Simulation summary

formula	space group	case	theory	remark	result
tetragonal BaAgPTe$_{4}$	#82	-	r2SCAN	-	strong optical absorption onset E$_{onset}$ at 10 μm⁻¹ 1.223 eV; optical reflectance for 589 nm light 25.89 %; optical constant n at 589 nm 2.956; k at 589 nm 0.551; optical constant n at 193 nm 1.781; k at 193 nm 1.736
tetragonal CuGa$_{3}$As$_{2}$Te$_{2}$	#115	n-type carriers	r²SCAN with spin–orbit coupling	The undoped crystal's own electrons and holes change the coefficient by 10 μV/K or more up to 10¹⁸ per cm³ at 600 K and up to 10¹⁹ at 900 K, and the second set's often at heavier doping and lower temperature too. Those values hang on the gap, and on giving electrons and holes the same relaxation time. r2SCAN usually makes a gap too narrow. HSE06 gives these bands a gap of 0.80 eV	thermoelectric power at 300 K and a carrier density of 1e+18 cm⁻³ -270 uV/K; thermoelectric power at 300 K and a carrier density of 1e+19 cm⁻³ -143 uV/K; thermoelectric power at 300 K and a carrier density of 1e+20 cm⁻³ -53 uV/K
BaAuAlSn2	I4mm	-	r2SCAN	-	Sn 5s electron count per atom (filled states) 1.6; occupied Sn 5s band centre relative to E$_{F}$ -7.12 eV; Sn 5p electron count per atom (filled states) 2.9; occupied Sn 5p band centre relative to E$_{F}$ -2.91 eV
cubic TiMnRhPt	#216	-	r2SCAN	-	Pt 5d electron count per atom (filled states) 8.9; occupied Pt 5d band centre relative to E$_{F}$ -4.47 eV
tetragonal Cs$_{7}$Cd$_{3}$Br$_{13}$	#140	-	r²SCAN+rVV10	-	average Bader charge of Cs 0.85 e; average Bader charge of Cd 1.02 e; average Bader charge of Br -0.69 e
orthorhombic Mn$_{3}$Ga$_{4}$	#71	-	PBEsol+DMFT	-	largest screened d-shell local moment in the paramagnetic phase 2.977 μ_B; instantaneous d-shell moment (maximum over sites) 3.261 μ_B
orthorhombic CsCuO	#63	evaluated at temperature T = 300 K	r²SCAN+rVV10	-	median speed of heat-carrying phonons along the lowest-κ direction 1.1 km/s; median relaxation time of heat-carrying phonons along the lowest-κ direction 14 ps
monoclinic Ga(NH$_{3}$)$_{3}$F$_{3}$	#14	-	r²SCAN+rVV10	-	formation energy from the elements -1.11 eV per atom